Compound	Space group	Method	Result
Mg2Cd2ZnTe5	Imm2	r²SCAN	volume of the conventional unit cell 664.9 Å³; number of formula units Z 2
Sr2LaRuO6	R-3	r²SCAN	volume of the conventional unit cell (hexagonal axes) 444.0 Å³; number of formula units Z 3